DFT results

With DFT-r2SCAN, we obtain for orthorhombic Hf2GeN4 (Pnma, No. 62) a unit-cell volume of 314.7 Å³, a number of formula units Z of 4 and a volume per atom of 11.24 Å³. With DFT-PBEsol, we obtain for monoclinic AgAuGa2Se4 (C2, No. 5) a unit-cell volume (Z = 2) of 391.1 Å³ and a volume per atom of 24.44 Å³. With DFT-HSE06, we obtain for double perovskite Ba2CaTeO6 a unit-cell volume of 592.5 Å³, a number of formula units Z of 4 and a volume per atom of 14.81 Å³. With LAK, we obtain for trigonal In2GaAlP4 (P3m1, No. 156) a unit-cell volume of 190.1 Å³ and a number of formula units Z of 1. Calculations on CaNiPN (P4/nmm) with OFR2 yield a unit-cell volume of 106.5 Å³, a number of formula units Z of 2 and a volume per atom of 13.31 Å³. With DFT-r2SCAN, we obtain for CuMg(SO4)F (P-1) a unit-cell volume (Z = 2) of 187.7 Å³. Calculations on rhombohedral Y2PS (R-3m, No. 166) with r²SCAN+rVV10 yield a unit-cell volume (hexagonal axes, Z = 3) of 262.7 Å³. Calculations on tetragonal KNa2CuO2 (I4mm, No. 107) with PBE+D3(BJ) yield a unit-cell volume (Z = 2) of 202.2 Å³. With DFT-HSE06, we obtain for monoclinic Sr2CdAgIn2 (Cm, No. 8) a unit-cell volume of 347.1 Å³ and a number of atoms in the cell of 12. With DFT-r2SCAN, we obtain for orthorhombic La2Ni3Si5 (Ibam, No. 72) a unit-cell volume of 650.8 Å³ and a number of atoms in the cell of 40. Calculations on cubic TaIrSi (F-43m, No. 216) with DFT-r2SCAN yield a unit-cell volume of 207.6 Å³, a number of formula units Z of 4 and a volume per atom of 17.30 Å³. Calculations on hexagonal SrRu2O6 (P63/mcm, No. 193) with MACE-MPA-0 (machine-learned potential) yield a unit-cell volume (Z = 2) of 265.0 Å³.